First-principles data

compound	space group	case	experiment	functional	remark	result
BaSrMgP₂	Cmc2₁, No. 36	-	-	r2SCAN+rVV10 and r2SCAN	-	maximum longitudinal piezoelectric modulus e 0.57 C/m2; maximum longitudinal piezoelectric coefficient d33* 15.9 pC/N; maximum piezoelectric strain constant in shear 23.6 pC/N; abs(dh) 4.4 pC/N; max. longitudinal piezo voltage constant g 111 mV m/N; maximum k_t² 4.1 %
ScTiFe₂C	P4/mmm, No. 123	-	-	OFR2	-	volume per atom 12.2 A^3/atom
TiAuIn	P6₃/mmc, No. 194	-	-	DFT (r2SCAN)	-	zz component of the Ti electric-field-gradient tensor in its principal axis system 1.16 ×10²¹ V/m²; EFG asymmetry (Ti) 0.00; absolute value of the nuclear quadrupole coupling constant of titanium 6.93 MHz; highest-frequency Ti NQR line 1.48 MHz; zz component of the In electric-field-gradient tensor in its principal axis system 4.83 ×10²¹ V/m²; EFG asymmetry (In) 0.00
Cr₂(PO₄)₃	R3̄, No. 148	-	-	r2SCAN+U	-	Cr 3d partial density of states at the Fermi level per eV per Cr atom 0.81; P 3p partial density of states at the Fermi level per eV per P atom 0.012; O 2p partial density of states at the Fermi level per eV per O atom 0.22
KBaBiUO₇	P2₁/m, No. 11	-	-	hybrid DFT (HSE06)	-	calculated direct band gap 3.21 eV; mass density 6.79 g/cc; ΔE vs. competing phases 53 meV per atom
magnesium metasilicate ilmenite	-	-	density = 3813 kg/m³, or 3.813 g/cm³ (ilmenite)	DFT (r2SCAN)	-	mass density 3.81 g/cc; ΔE vs. competing phases 109 meV per atom; atomization energy per atom 5.94 eV per atom
ZrMoC	P31m, No. 157	-	-	HSE12	-	electronic density of states near the Fermi level (within about 0.2 eV) 0.344 states/eV per atom
GaAlP2	P-4m2	Ga vacancy	-	r2SCAN with HSE06 band edges	further charges may be stable	trap level Et − Ev (3+/1+) 0.54 eV; trap depth Ec − Et (3+/1+) 1.74 eV; trap level Et − Ev (1+/1−) 0.99 eV; trap depth Ec − Et (1+/1−) 1.29 eV; trap level Et − Ev (1−/2−) 1.23 eV; trap depth Ec − Et (1−/2−) 1.06 eV
ordered Mg₀.₂Hg₀.₄Zn₀.₄S	I4̄m2, No. 119	-	-	PET-MAD-S 1.6 (machine-learned potential)	-	E_form -0.82 eV per atom
YScCu₄	Immm, No. 71	-	-	DFT (r2SCAN)	-	E_form -0.20 eV per atom
AlAsS₄	I222, No. 23	-	-	r2SCAN+rVV10	-	dE_g/dP -191 meV/GPa; calculated band-gap deformation potential dE_g/d ln V 2.16 eV; calculated direct-gap volume deformation potential aV 0.47 eV; bulk modulus B 11.3 GPa
LaAuZn₂Sn	I4mm, No. 107	-	-	vdW-DF3-opt1	-	electronic density of states near the Fermi level (within about 0.2 eV) 0.412 states/eV per atom
ordered In₀.₂₅Ga₀.₇₅Sb	P4̄3m, No. 215	-	-	r2SCAN+rVV10	-	root-mean-square displacement of In along one axis at 298 K 0.114 angstrom; root-mean-square displacement of Ga along one axis at 298 K 0.111 angstrom; root-mean-square displacement of Sb along one axis at 298 K 0.102 angstrom
HfAlB₄	P6/mmm, No. 191	-	-	DFT (r2SCAN)	-	zz component of the Hf electric-field-gradient tensor in its principal axis system 8.28 ×10²¹ V/m²; EFG asymmetry (Hf) 0.00; absolute value of the nuclear quadrupole coupling constant of hafnium 675 MHz; highest-frequency Hf NQR line 145 MHz; zz component of the Al electric-field-gradient tensor in its principal axis system 0.60 ×10²¹ V/m²; EFG asymmetry (Al) 0.00
Mg₂Ir₅SiB₂	P4/mbm, No. 127	holes	-	HSE06 + SOC	-	S (600 K, doping 1e+18 cm⁻³) 7 μV/K; S (600 K, doping 1e+19 cm⁻³) 7 μV/K; S (600 K, doping 1e+20 cm⁻³) 7 μV/K
Y2Cu2O5	Pnma	(010) surface, ending in Y over 2 O	-	DFT (r2SCAN)	-	offset of the empty surface band minimum below the bulk CBM 0.54 eV; mean of the two principal surface stresses (tension positive) 2.7 N/m
Pd₆AuAg	P4/mmm, No. 123	-	-	DFT (r2SCAN)	-	mass density 12.65 g/cc; average nearest-neighbour interatomic distance 2.794 angstrom; cell parameter a 3.955 angstrom; lattice parameter c 7.916 angstrom; avg. NN distance at the Ag site (12 neighbors) 2.794 angstrom
Ta₅NbC₃	P31m, No. 157	on the lattice of Hf5NbC3	-	hybrid DFT (HSE06)	-	electronic density of states near the Fermi level (within about 0.2 eV) 0.259 states/eV per atom
RhTi₆S₁₂	C2/m, No. 12	-	-	DFT (r2SCAN)	-	volume per atom 18.2 A^3/atom
Sc₆CO₂N₂	C2/m, No. 12	-	-	DFT (r2SCAN)	-	interband part of Im ε(ω) at a photon energy of 3 eV 5.6; interband part of Im ε(ω) at a photon energy of 5 eV 5.7
luberoite (Pt₅Se₄)	-	at 600 K	-	DFT (r2SCAN)	-	median vg (heat carriers, highest-κ direction) 1.7 km s⁻¹; median lifetime of heat-carrying phonons along the direction of highest thermal conductivity 16 ps
ordered Zr₀.₅Ti₀.₅CoSb	Pm, No. 6	-	-	DFT (r2SCAN)	-	splitting of the top two valence bands 0.00 eV
Ba₂Sr₂Y₂Cu₆O₁₃	Fmm2, No. 42	-	-	DFT (r2SCAN)	-	magnetic moment 0.00 μ_B/atom
InAsS	P2₁/m, No. 11	-	-	hybrid DFT (HSE06)	-	calculated energy gap 0.00 eV